DFT results

1. BaSrZn2F8 (space group I-4), electrons: r2SCAN + SOC highest power factor over relaxation time (300 K) 3.1 ×10¹⁰ W/(m K² s), highest power factor over relaxation time (600 K) 8.6 ×10¹⁰ W/(m K² s), highest power factor over relaxation time (900 K) 16 ×10¹⁰ W/(m K² s)
2. LaS$_{2}$ (space group Pnma), electrons in the conduction band: r2SCAN + SOC (remark: The undoped crystal's own electrons and holes change the coefficient by 10 μV/K or more up to 10¹⁸ per cm³ at 900 K, and the second set's often at heavier doping and lower temperature too. Those values hang on the gap, and on giving electrons and holes the same relaxation time. r2SCAN usually makes a gap too narrow. HSE06 gives these bands a gap of 1.30 eV) highest power factor over relaxation time (300 K) 2.9 ×10¹⁰ W/(m K² s), highest power factor over relaxation time (600 K) 7.5 ×10¹⁰ W/(m K² s), highest power factor over relaxation time (900 K) 14 ×10¹⁰ W/(m K² s)
3. LiSrBi (space group Pnma), holes: HSE06 + SOC highest power factor over relaxation time (300 K) 2.7 ×10¹⁰ W/(m K² s), highest power factor over relaxation time (600 K) 8.4 ×10¹⁰ W/(m K² s), highest power factor over relaxation time (900 K) 15 ×10¹⁰ W/(m K² s)
4. PbCN2 (space group Pnma), holes: r2SCAN + SOC highest power factor over relaxation time (300 K) 32 ×10¹⁰ W/(m K² s), highest power factor over relaxation time (600 K) 66 ×10¹⁰ W/(m K² s), highest power factor over relaxation time (900 K) 92 ×10¹⁰ W/(m K² s)
5. PbCaO$_{3}$ (space group Pnma), p-type transport: r2SCAN + SOC (remark: The undoped crystal's own electrons and holes change the coefficient by 10 μV/K or more up to 10¹⁸ per cm³ at 900 K, and the second set's often at heavier doping and lower temperature too. Those values hang on the gap, and on giving electrons and holes the same relaxation time. r2SCAN usually makes a gap too narrow. HSE06 gives these bands a gap of 1.70 eV) highest power factor over relaxation time (300 K) 24 ×10¹⁰ W/(m K² s), highest power factor over relaxation time (600 K) 39 ×10¹⁰ W/(m K² s)
6. LaSrAsTe (space group R3m), p-type transport: HSE06 + SOC highest power factor over relaxation time (with a coefficient of at least 100 microvolt per K, 300 K) 4.4 ×10¹⁰ W/(m K² s), highest power factor over relaxation time (with a coefficient of at least 100 microvolt per K, 900 K) 28 ×10¹⁰ W/(m K² s)
7. Sn$_{4}$RuMg (space group I4/mcm), p-type transport: HSE06 + SOC highest power factor over relaxation time (300 K) 2.1 ×10¹⁰ W/(m K² s), highest power factor over relaxation time (600 K) 1.9 ×10¹⁰ W/(m K² s), highest power factor over relaxation time (900 K) 2.4 ×10¹⁰ W/(m K² s)
8. In$_{2}$Te$_{2}$Se (space group Cc), electrons in the conduction band: HSE06 + SOC highest power factor over relaxation time (300 K) 9.9 ×10¹⁰ W/(m K² s), highest power factor over relaxation time (600 K) 33 ×10¹⁰ W/(m K² s), highest power factor over relaxation time (900 K) 56 ×10¹⁰ W/(m K² s)
9. RuSi$_{4}$P$_{4}$ (space group P1), p-type transport: r2SCAN + SOC highest power factor over relaxation time (with a coefficient of at least 100 microvolt per K, 300 K) 13 ×10¹⁰ W/(m K² s)
10. ordered Cd$_{0.5}$Zn$_{0.5}$Te (space group R3m), electrons in the conduction band: HSE06 + SOC highest power factor over relaxation time (with a coefficient of at least 100 microvolt per K, 900 K) 6.6 ×10¹⁰ W/(m K² s)
11. ZnH2Se2O8 (space group P21/c), electrons: r2SCAN + SOC highest power factor over relaxation time (300 K) 3.0 ×10¹⁰ W/(m K² s), highest power factor over relaxation time (600 K) 8.3 ×10¹⁰ W/(m K² s), highest power factor over relaxation time (900 K) 15 ×10¹⁰ W/(m K² s)
12. Rh$_{5}$Sc$_{2}$GeB$_{2}$ (space group P4/mbm), electrons in the conduction band: HSE06 + SOC highest power factor over relaxation time (300 K) 2.6 ×10¹⁰ W/(m K² s), highest power factor over relaxation time (600 K) 8.9 ×10¹⁰ W/(m K² s), highest power factor over relaxation time (900 K) 17 ×10¹⁰ W/(m K² s)
13. CaSn4Se5 (space group Immm), electrons: r2SCAN + SOC (remark: The undoped crystal's own electrons and holes change the coefficient by 10 μV/K or more up to 10¹⁸ per cm³ at 300 K, up to 10¹⁹ at 600 K and up to 10²⁰ at 900 K, and the second set's often at heavier doping and lower temperature too. Those values, of which some even have their sign reversed, hang on the gap, and on giving electrons and holes the same relaxation time. r2SCAN usually makes a gap too narrow. HSE06 gives these bands a gap of 0.23 eV) highest power factor over relaxation time (with a coefficient of at least 100 microvolt per K, 600 K) 21 ×10¹⁰ W/(m K² s)
14. AgAsO$_{3}$ (space group C2/m), electrons in the conduction band: HSE06 + SOC highest power factor over relaxation time (300 K) 2.3 ×10¹⁰ W/(m K² s), highest power factor over relaxation time (600 K) 6.3 ×10¹⁰ W/(m K² s), highest power factor over relaxation time (900 K) 11 ×10¹⁰ W/(m K² s)
15. Ga$_{2}$BaO$_{4}$ (space group Cc), electrons in the conduction band: HSE06 + SOC highest power factor over relaxation time (300 K) 2.6 ×10¹⁰ W/(m K² s), highest power factor over relaxation time (600 K) 7.2 ×10¹⁰ W/(m K² s), highest power factor over relaxation time (900 K) 13 ×10¹⁰ W/(m K² s)
16. In2WO6 (space group P42/mnm), electrons: r2SCAN + SOC highest power factor over relaxation time (300 K) 3.7 ×10¹⁰ W/(m K² s), highest power factor over relaxation time (600 K) 10 ×10¹⁰ W/(m K² s), highest power factor over relaxation time (900 K) 18 ×10¹⁰ W/(m K² s)
17. CdC2H3PO3·H2O (space group Pmn21), electrons: HSE06 + SOC highest power factor over relaxation time (300 K) 8.3 ×10¹⁰ W/(m K² s), highest power factor over relaxation time (600 K) 23 ×10¹⁰ W/(m K² s), highest power factor over relaxation time (900 K) 38 ×10¹⁰ W/(m K² s)
18. Mg$_{2}$SrO$_{3}$ (space group Immm), electrons in the conduction band: HSE06 + SOC highest power factor over relaxation time (with a coefficient of at least 100 microvolt per K, 600 K) 7.3 ×10¹⁰ W/(m K² s), highest power factor over relaxation time (with a coefficient of at least 100 microvolt per K, 900 K) 15 ×10¹⁰ W/(m K² s)
19. Sr3Ga2N4 (space group Pnna), holes: r2SCAN + SOC highest power factor over relaxation time (300 K) 13 ×10¹⁰ W/(m K² s), highest power factor over relaxation time (900 K) 17 ×10¹⁰ W/(m K² s)
20. Ruddlesden-Popper ZrBa$_{2}$O$_{4}$, p-type transport: HSE06 + SOC highest power factor over relaxation time (300 K) 25 ×10¹⁰ W/(m K² s), highest power factor over relaxation time (600 K) 44 ×10¹⁰ W/(m K² s), highest power factor over relaxation time (900 K) 50 ×10¹⁰ W/(m K² s)
21. GeP2S6 (space group R3), holes: r2SCAN + SOC (remark: The undoped crystal's own electrons and holes change the coefficient by 10 μV/K or more up to 10¹⁸ per cm³ at 900 K, and the second set's often at heavier doping and lower temperature too. Those values hang on the gap, and on giving electrons and holes the same relaxation time. r2SCAN usually makes a gap too narrow. HSE06 gives these bands a gap of 1.79 eV) highest power factor over relaxation time (300 K) 32 ×10¹⁰ W/(m K² s), highest power factor over relaxation time (600 K) 51 ×10¹⁰ W/(m K² s), highest power factor over relaxation time (900 K) 56 ×10¹⁰ W/(m K² s)
22. NdRh3C (space group Pm-3m), CB electrons: r2SCAN + SOC (remark: The undoped crystal's own electrons and holes change the coefficient by 10 μV/K or more up to 10²¹ per cm³ at 300 K, up to 10²¹ at 600 K and up to 10²¹ at 900 K, and the second set's often at heavier doping and lower temperature too. Those values hang on the overlap, and on giving electrons and holes the same relaxation time. r2SCAN can close a real gap. In the DFT code and without spin-orbit coupling, HSE06 gives these bands no gap) highest power factor over relaxation time (300 K) 0.72 ×10¹⁰ W/(m K² s), highest power factor over relaxation time (600 K) 3.0 ×10¹⁰ W/(m K² s), highest power factor over relaxation time (900 K) 6.1 ×10¹⁰ W/(m K² s)
23. HfLa$_{2}$N$_{2}$Se$_{2}$ (space group I4/mmm), p-type transport: HSE06 + SOC highest power factor over relaxation time (with a coefficient of at least 100 microvolt per K, 300 K) 3.2 ×10¹⁰ W/(m K² s)
24. LaScTeO6 (space group P-31c), holes: HSE06 + SOC highest power factor over relaxation time (300 K) 11 ×10¹⁰ W/(m K² s), highest power factor over relaxation time (600 K) 16 ×10¹⁰ W/(m K² s), highest power factor over relaxation time (900 K) 17 ×10¹⁰ W/(m K² s)